Computed values

At the r2SCAN+rVV10 with independent particles and HSE06's gap level, MgGe2As2S2 (P-3m1) (gap: HSE06, wavelength: 589, thickness: 500) shows a difference in optical absorption threshold between polarizations of 0.57 eV, an α at λ = 589 nm of 3.03 per μm, a theoretical maximum solar cell efficiency for a film 500 nm thick of 22.1 % and a high-frequency dielectric constant ε$_∞$ in the independent-particle approximation of 8.43.
At the r2SCAN+rVV10 with independent particles and HSE06's gap level, Sr$_3$SnSe$_4$ (R3m, rhombohedral) (gap: HSE06, wavelength: 589, thickness: 500) shows a difference in optical absorption threshold between polarizations of 0.15 eV, an α at λ = 589 nm of 11.56 per μm, a theoretical maximum solar cell efficiency for a film 500 nm thick of 29.7 % and a high-frequency dielectric constant ε$_∞$ in the independent-particle approximation of 7.28.
At the r2SCAN with independent particles and HSE06's gap level, Zn$_3$Al$_4$Zr$_3$N$_{10}$ (R3m, rhombohedral) (gap: HSE06, wavelength: 589, thickness: 500) shows a difference in optical absorption threshold between polarizations of 0.18 eV, a theoretical maximum solar cell efficiency for a film 500 nm thick of 1.0 % and a high-frequency dielectric constant ε$_∞$ in the independent-particle approximation of 5.98.
According to r2SCAN+D4 with independent particles and HSE06's gap, tungsten tetrachloride oxide (I4, tetragonal) has a difference in optical absorption threshold between polarizations of 0.11 eV.